Simulation summary

According to RPA@r2SCAN, AuAlS₂ in I-42d has an E_form of -0.80 eV per atom.
At the LDA level, NbCu4 in I4/m (remark: doubtful: it includes the strain energy of another functional's geometry) shows an E_form of 0.12 eV per atom.
At the r2SCAN+rVV10 level, NbMoS₄ in P-3m1 shows an E_form of -1.15 eV per atom.
At the r2SCAN+rVV10 level, Ba2CdTaO6 in Fm-3m shows an E_form of -2.72 eV per atom.